DFT (PBEsol) predicts that Cs₂TiBr₅I (I4mm, No. 107) (biaxial ε_∥ = +0.5%, (110) plane) has a wavenumber of the lowest-lying optical phonon at the Brillouin zone centre (negative if imaginary) of 27.80 cm⁻¹. r2SCAN meta-GGA gives PbSiGe₆ (I-4, No. 82) (biaxial ε_∥ = +2%, (001) plane) a wavenumber of the lowest-lying optical phonon at the Brillouin zone centre (negative if imaginary) of 64.88 cm⁻¹. DFT (PBEsol) predicts that Ba2Zn4Al2SiGe (Amm2) (-2.25% uniaxial strain along [001]) has a wavenumber of the lowest-lying optical phonon at the Brillouin zone centre (negative if imaginary) of 50.24 cm⁻¹. DFT (PBEsol) predicts that Mg₉InSn₂ (P4/mmm, No. 123) has a wavenumber of the lowest-lying optical phonon at the Brillouin zone centre (negative if imaginary) of 51.96 cm⁻¹. DFT (PBEsol) gives GaAlN₂ (Pmn2₁, No. 31) a wavenumber of the lowest-lying optical phonon at the Brillouin zone centre (negative if imaginary) of 156.2 cm⁻¹, a κ_l,avg (300 K) of 128.4 W/m·K and an average lattice thermal conductivity of the isotopically pure crystal at room temperature of 136.2 W/m·K. PET-MAD-S 1.6 (machine-learned potential) predicts that Fr₂ZnF₅ (P4/mmm, No. 123) (uniaxial ε_[110] = +2%, ε_⊥ = 0) has a wavenumber of the lowest-lying optical phonon at the Brillouin zone centre (negative if imaginary) of 36.47 cm⁻¹. PET-OMat-S (machine-learned potential) predicts that Cu₂OSe (I-42d, No. 122) has a wavenumber of the lowest-lying optical phonon at the Brillouin zone centre (negative if imaginary) of 33.03 cm⁻¹. HSE06 hybrid DFT gives La₂BiO₂ (I4/mmm, No. 139) (biaxial ε_∥ = +1.6%, (001) plane) a wavenumber of the lowest-lying optical phonon at the Brillouin zone centre (negative if imaginary) of 53.49 cm⁻¹. MACE-MPA-0 (machine-learned potential) gives Ni₂AgCuAl₆ (P3m1, No. 156) a wavenumber of the lowest-lying optical phonon at the Brillouin zone centre (negative if imaginary) of 82.24 cm⁻¹. r2SCAN meta-GGA gives Ca₂NiPtGa (Imm2, No. 44) (under 4.5 GPa pressure) a wavenumber of the lowest-lying optical phonon at the Brillouin zone centre (negative if imaginary) of 105.2 cm⁻¹. PET-OMAD-S (machine-learned potential) predicts that AlB2-type hafnium diboride (-1.5% uniaxial strain parallel to [11-20]) has a wavenumber of the lowest-lying optical phonon at the Brillouin zone centre (negative if imaginary) of 411.5 cm⁻¹. r2SCAN meta-GGA predicts that hexagonal perovskite Ba₅Ta₄O₁₅ (biaxial ε_∥ = +2%, (0001) plane) has a wavenumber of the lowest-lying optical phonon at the Brillouin zone centre (negative if imaginary) of 55.18 cm⁻¹, a mean clamped-ion dielectric constant of 4.364, a polarization-averaged long-wavelength refractive index of 2.089 and an optical birefringence (extraordinary minus ordinary) of -0.128.